Calculated properties

HSE06 hybrid DFT run on orthorhombic As1 Ga1 In3 P3 (Amm2), biaxially strained by +2% in the (001) plane finished: longest distance from Ga to its first shell of neighbours = 2.520 Å, strain normal to the (001) plane = -2.059 %
r2SCAN meta-GGA run on orthorhombic Al1 B2 Ga2 N5 (Imm2) finished: longest distance from Ga to its first shell of neighbours = 1.934 Å